RaRh4O8 [R-3m]
functional: r²SCAN
radium 6d density of states at the Fermi energy per eV per radium atom: 0.036
rhodium 4d density of states at the Fermi energy per eV per rhodium atom: 0.96
oxygen 2p density of states at the Fermi energy per eV per oxygen atom: 0.30